First-principles data

crystal; space group; theory; result
Mg3AsBr3; Pm-3m; r2SCAN+rVV10; "volume of the conventional unit cell (7 atoms) 163.2 Å³; volume per atom 23.31 Å³"
Hg-Ga-Al compound Hg2GaAl; C2/m, monoclinic; HSE06; "volume of the conventional unit cell 166.7 Å³; number of formula units Z 2"